DFT results

* Ti2CBr2 (space group R-3m): r2SCAN+rVV10 energy of formation -1.28 eV/atom
* PtPd₃Sr₂Ge₄ (space group P-4m2): r²SCAN mean Bader charge (Sr) 1.42 e, mean Bader charge (Pd) -0.70 e, mean Bader charge (Pt) -0.96 e, mean Bader charge (Ge) 0.05 e
* NaC2O3N2H3 (space group P21/m): r²SCAN elastic constant (C44) 6.0 GPa, elastic constant (C55) 26.9 GPa, elastic constant (C66) 7.4 GPa, elastic constant (C15) -4.6 GPa, elastic constant (C25) 0.3 GPa, elastic constant (C35) -30.9 GPa
* Cu₂CaSrF₈ (space group I-4): r²SCAN energy above hull 80 meV/atom, cohesive energy 4.54 eV/atom, density 4.17 g/cm³
* Pt₂FeCr (space group I-4m2): r²SCAN reflectance (450 nm) 58 %, reflectance (550 nm) 60 %, reflectance (633 nm) 62 %, reflectance (650 nm) 63 %
* SO3 (space group P-421c), at 4 GPa: LC-ωPBE theoretical smallest direct gap 13.62 eV
* BiVTa₂ (space group Cm): r2SCAN+rVV10 volume 20.9 Å³/atom
* SrPdPt2Si2 (space group P-3m1): r²SCAN resistivity times mean free path along worst axis 98.2 ×10⁻¹⁶ Ω m²